DFT results

compound  space group  case  measured  theory  remark  result
YMo16O44  P1  -  -  r²SCAN+U  -  average Bader volume per Y atom 12.6 Å3; average Bader volume per Mo atom 10.6 Å3; average Bader volume per O atom 16.7 Å3
MgZnO₂  Pnma  -  -  r2SCAN  -  ρ 4.90 g/cm^3; decomposition energy (negative if stable) 216 meV per atom; cohesive energy 4.30 eV/atom
HfAgZn  P4/nmm  -  -  r2SCAN  -  wavelength of the dip in reflectivity 610 nm; reflectivity at the bottom of the spectral dip 56 %
Os(0001) on Si2N2O(010) (sinoite structure)  -  -  -  r²SCAN+rVV10 with HSE06 band edges  -  n-type Schottky barrier height 4.21 eV
Pb2O(OH)I  C2/m  holes  -  HSE06+SOC  -  Seebeck coefficient at 900 K and a carrier concentration of 1e+18 cm⁻³ 747 uV/K; Seebeck coefficient at 900 K and a carrier concentration of 1e+19 cm⁻³ 549 uV/K; Seebeck coefficient at 900 K and a carrier concentration of 1e+20 cm⁻³ 351 uV/K; Seebeck coefficient at 900 K and a carrier concentration of 1e+21 cm⁻³ 158 uV/K
P6/mmm VB2(10-11) on P63/mmc Li3As(10-10)  -  -  -  r²SCAN+rVV10  this method failed a lab check: work of separation  ideal work of separation 1.20 J m-2
LuAgGe  P-62m  -  -  r2SCAN  -  magnetic moment per atom 0.0 μB/atom
MgAg₆Ga  P1̄  -  -  r2SCAN  -  average Bader volume per Mg atom 6.7 Å3; average Bader volume per Ag atom 20.1 Å3; average Bader volume per Ga atom 16.8 Å3
Rb₂PdICl₃  Amm2  -  -  r²SCAN+rVV10 shifted to the HSE06 gap  -  theoretical E_onset − Eg 0.76 eV; photon energy hν at the 10 per micron onset of direct absorption 3.37 eV; 589 nm absorption coefficient due to k-conserving transitions 0.00 per μm; theoretical maximum power conversion efficiency of a 0.5 μm thick solar cell from direct absorption 4.0 %
BaDy2MnO5  Pnma  -  -  r²SCAN+U  4f levels left out  distance to the convex hull 0.0 meV per atom; ρ 7.81 g/cm^3; total magnetization excluding 4f moments 0.00 μB per formula unit
C₈H₄Cu₂IN₅  C2/c  -  -  r²SCAN+rVV10  -  average partial charge on copper by Bader partitioning 0.65 e; average partial charge on carbon by Bader partitioning 0.26 e; average partial charge on nitrogen by Bader partitioning -0.65 e; average partial charge on hydrogen by Bader partitioning 0.08 e; average partial charge on iodine by Bader partitioning -0.44 e
Sb2S1.5Se1.5  Pnma  random alloy  -  r²SCAN+rVV10  -  formation enthalpy -0.3 eV/atom
Ba₂BN₂F  Pnma  -  -  r2SCAN  -  K0 62 GPa
olivine-type Mg₂SnS₄  -  S on the Sn site, in the growth regime where the defect forms most readily  -  r²SCAN with HSE06 band edges  -  ΔHf (EF = E_VBM + Eg/2) 2.23 eV
GdFeNi4  Pmma  (001) surface  -  r2SCAN  -  work function Φ 3.9 eV
Ru₅Rh₇  P2/m  Pd substitutional on Rh (next to 5 Rh and 7 Ru), 1 out of 14  -  r2SCAN  -  substitution energy E_sub 0.4 eV
InAl₂BP₄  Pm  neutral P vacancy defect (site 4 of 4), 32-atom host supercell  -  r2SCAN  -  average outward breathing displacement of the defect's nearest neighbours 0.203 Å; largest host-atom relaxation distance 0.671 Å
Sc₃Mg₈  R3̄m  -  -  r2SCAN  -  Sc 3d orbital occupancy per atom 2.3; centre of gravity of the occupied Sc 3d states with respect to the Fermi energy -1.06 eV
BaCu2Se2  Pnma  -  -  r2SCAN  -  shear modulus 30.7 GPa; Young's modulus 79.4 GPa; Poisson's coefficient ν 0.29; ρ 6.47 g/cm^3; B 63.0 GPa; AU 0.23
CoV₂O₄ spinel  -  -  density 5.02 g/cm³ (spinel, X-ray density)  r2SCAN  -  ρ 5.14 g/cm^3; decomposition energy (negative if stable) 14 meV per atom; cohesive energy 5.89 eV/atom; DOS at EF 0.57 per eV per atom
Y₂Pt₃P  Fmmm  -  -  r2SCAN  -  formation enthalpy -1.3 eV/atom
Pb(HF₂)₂  Fddd  -  -  r²SCAN+SOC  -  valence-band spin splitting 0.00 meV; α (VB spin splitting) 0.00 eV Å; conduction-band spin splitting 0.00 meV; spin-splitting coefficient α for conduction electrons 0.00 eV Å
enargite Cu₃AsS₄  -  -  density 4.4 g/cm³ (enargite, X-ray cell)  r2SCAN  -  distance to the convex hull 24 meV per atom; cohesive energy 3.58 eV/atom; ρ 4.52 g/cm^3
Ba2NiPdO5  Pmma  -  -  r²SCAN+U  -  formation enthalpy -1.8 eV/atom